AgSbS in C2/m, at 3 GPa by DFT-PBEsol -> cell parameter a 6.952 Å, cell length b 4.295 Å, lattice parameter c 8.564 Å, ρ 6.798 g cm⁻³, mean NN distance 2.483 Å
β-NaLiSO4 in P31c by r2SCAN shifted to the HSE06 gap -> energy at which direct absorption first reaches 1 per micrometre 8.81 eV, calculated absorption onset relative to the band gap 1.13 eV, energy at which direct absorption first reaches 10 per micrometre 9.63 eV, α at 589 nm (direct transitions only) 0.00 per μm, ideal solar cell efficiency for a 0.5 μm thick absorber with direct absorption only 0.0 %
InMoO4 in P21/c by r2SCAN+U -> upper limit of the phonon spectrum 809 cm-1, ωLO,max at Γ 802 cm-1, average phonon frequency ⟨ω⟩ 363 cm-1, Debye characteristic temperature from the first moment of the phonon spectrum 696 K, largest gap in the phonon spectrum 7 cm-1, vibrational energy at 0 K 67.5 meV per atom
SrIr in Cmcm by DFT-r2SCAN -> ρλ figure of merit along the worst transport axis 36.2 ×10⁻¹⁶ Ω m²
K3NaP2O6F2 in P-3m1, electrons as charge carriers by r2SCAN+SOC -> Seebeck coefficient at 900 K and a carrier concentration of 1e+18 cm⁻³ -555 μV K⁻¹, Seebeck coefficient at 900 K and a carrier concentration of 1e+19 cm⁻³ -358 μV K⁻¹, Seebeck coefficient at 900 K and a carrier concentration of 1e+20 cm⁻³ -173 μV K⁻¹
Ba2SrAs2O8 in R-3m by DFT-PBEsol -> stiffness matrix element C33 173.2 GPa, stiffness matrix element C44 34.92 GPa, Poisson's ratio (Voigt–Reuss–Hill average) 0.304, longitudinal sound velocity vl (polycrystalline) 4.870 km s⁻¹, polycrystalline shear wave velocity 2.583 km s⁻¹, elastic Debye temperature θD 348.4 K
Nb3O5 in Cc by PBEsol+U (remark: signs depend on the cell's orientation) -> e11 0.30 C/m2, e12 0.01 C/m2, e13 0.27 C/m2, e15 0.32 C/m2, e24 0.31 C/m2, e26 -0.19 C/m2
KTlCdCl6 in P312 by r2SCAN+rVV10 -> mean energy of the filled cadmium 4d states measured from the valence band edge -6.16 eV, occupation n_3p per Cl atom 5.5, mean energy of the filled chlorine 3p states measured from the valence band edge -1.02 eV
Ge4SeS3 in P-1, point defect F_Se, at the allowed chemical potentials that minimize its formation energy by r2SCAN+rVV10 with HSE06 band edges (remark: further charges may be stable) -> defect formation enthalpy with the Fermi energy at midgap 1.24 eV
SrMn2C2 in I4/mmm by DFT-r2SCAN -> shear modulus 65.3 GPa, Young's modulus (Y) 166 GPa, Poisson ratio 0.27, ρ 5.47 g cm⁻³, bulk modulus −V(∂P/∂V) 117 GPa, elastic anisotropy (universal index) 2.4
Ca(110) [Fm-3m]/RuGe(110) [P213] contact by r2SCAN+rVV10 with HSE06 band edges (remark: this method failed a lab check: a barrier's change between two metals on one substrate) -> Ec − EF at the interface 0.370 eV, EF − Ev at the interface 0.180 eV
SrMg2Au4 in I4/mmm by DFT-r2SCAN -> B0 79 GPa
TaMoN(001) [P4/nmm]/TbNiSb(110) [F-43m] stack, fit 3 by r2SCAN+rVV10 (remark: this method failed a lab check: work of separation) -> work per unit area to separate the interface into two free surfaces 1.43 J/m²
MnCr2Se2S2 in F-43m by DFT-r2SCAN -> Vzz at the Cr nucleus -0.84 ×10²¹ V/m², electric field gradient asymmetry η at the chromium nucleus 0.00, magnitude of CQ(Cr) 3.06 MHz, maximum chromium nuclear quadrupole resonance (NQR) frequency 1.53 MHz, Vzz at the Se nucleus 0.168 ×10²¹ V/m², electric field gradient asymmetry η at the selenium nucleus 0.00
ZrMoAl6 in P4/mmm by DFT-r2SCAN -> ρλ figure of merit along the worst transport axis 34.2 ×10⁻¹⁶ Ω m²
LaYPt2Si2 in P-3m1 by DFT-r2SCAN -> La 5d PDOS at EF (states/eV/La atom) 0.79, La 4f PDOS at EF (states/eV/La atom) 0.097, Y 4d PDOS at EF (states/eV/Y atom) 0.60, Pt 5d PDOS at EF (states/eV/Pt atom) 0.40, Si 3p PDOS at EF (states/eV/Si atom) 0.76